Computed values

SrGa$_2$Bi in P2$_1$/m, #11 by r2SCAN+rVV10 => unit-cell volume 211.8 Å³, number of atoms in the cell 8
Co5Au2Ga2 in I4/mmm by r²SCAN => unit-cell volume (18 atoms) 235.8 Å³
ZrCuAg in I4mm, #107 by mBEEF => unit-cell volume (Z = 2) 102.0 Å³
NaTlFe$_2$S$_4$ in C2, #5 by r²SCAN (remark: doubtful: it relaxed to a cell whose proportions differ from the given one's by over 8%) => unit-cell volume 379.3 Å³, number of formula units Z 2
NbGe in P63/mmc by rSCAN => unit-cell volume 71.82 Å³, number of formula units Z 2
zinc blende ZnS in F-43m by PET-OMat-S+D3(BJ) (machine-learned potential) => unit-cell volume 155.7 Å³, number of atoms in the cell 8
Cd4SeTe3 in P3m1 by MACE-MPA-0 (machine-learned potential) => unit-cell volume 281.6 Å³, number of formula units Z 1, volume per atom 35.20 Å³
LaNi2SnPb in I4mm by PET-OMat-S (machine-learned potential) => unit-cell volume (10 atoms) 218.5 Å³
Mg2RhBi in P4/mmm by r²SCAN => unit-cell volume (Z = 1) 81.76 Å³
Mg$_2$LaBiO$_6$ in R$\bar{3}$, #148 by HISS => unit-cell volume (hexagonal axes) 402.4 Å³, number of formula units Z 3
AlRhPdZn in F$\bar{4}$3m, #216 by r2SCAN+rVV10 => unit-cell volume (Z = 4) 215.2 Å³
Zn$_2$TiON$_2$ in P2$_1$, #4 by r²SCAN => unit-cell volume 143.5 Å³, number of formula units Z 2
FeB-type titanium monosilicide by PET-OMAD-S (machine-learned potential) => unit-cell volume 116.0 Å³, number of formula units Z 4
Si3Ge5 in P-43m by PBE => unit-cell volume 178.8 Å³, number of formula units Z 1, volume per atom 22.35 Å³
KFeRuF$_6$ in Imma, #74 by PBE+U => unit-cell volume (Z = 4) 586.8 Å³, volume per atom 16.30 Å³
CdIrF6 in R-3 by PBEsol => unit-cell volume (hexagonal axes) 339.1 Å³, number of atoms in the cell 24
Ca$_2$Ag in P$\bar{6}$2m, #189 by r²SCAN => unit-cell volume 276.2 Å³, number of formula units Z 3, volume per atom 30.69 Å³
NaLaCu$_2$I$_6$ in R$\bar{3}$, #148 by PBEsol => unit-cell volume (hexagonal axes) 1120 Å³, number of atoms in the cell 30
ThPdBi in F$\bar{4}$3m, #216 by r2SCAN+rVV10 => unit-cell volume (Z = 4) 320.3 Å³, volume per atom 26.69 Å³
TiNi$_2$Al in Fm$\bar{3}$m, #225 by LAK => unit-cell volume (16 atoms) 207.4 Å³, volume per atom 12.96 Å³
IrPdGe$_4$ in P4/mmm, #123 by HSE06 => unit-cell volume 104.6 Å³, number of atoms in the cell 6, volume per atom 17.43 Å³
SiO2 in I-4 by non-SCC DFTB (tight binding) (remark: doubtful) => unit-cell volume (24 atoms) 357.2 Å³
LiTi2Co2Rh4Sn3 in P-3m1 by r²SCAN => unit-cell volume (12 atoms) 177.5 Å³
PbMgSSe in R3m, #160 by r²SCAN => unit-cell volume (hexagonal axes) 281.8 Å³, number of atoms in the cell 12
Li4Mn3OF11 in P1 by r2SCAN+U => unit-cell volume (Z = 1) 197.8 Å³
K2HgF6 in Fm-3m by r²SCAN => unit-cell volume (36 atoms) 576.2 Å³
Li3AuO4 in Cmmm by r²SCAN => unit-cell volume 147.7 Å³, number of atoms in the cell 16
Li$_2$BaSe$_2$ in I4/mmm, #139 by rSCAN => unit-cell volume 229.8 Å³, number of atoms in the cell 10
Sn$_2$Ge$_4$Se$_3$Te$_3$ in Cm, #8 by PBE => unit-cell volume (24 atoms) 684.4 Å³
NbAs in I41md by r²SCAN => unit-cell volume 140.7 Å³, number of atoms in the cell 8
ZnB2SiO6 in R-3 by GAM => unit-cell volume (hexagonal axes) 258.9 Å³, number of formula units Z 3
CdHgZn$_2$Se$_4$ in Pmm2, #25 by PET-MAD-S 1.6 (machine-learned potential) => unit-cell volume 206.6 Å³, number of formula units Z 1, volume per atom 25.82 Å³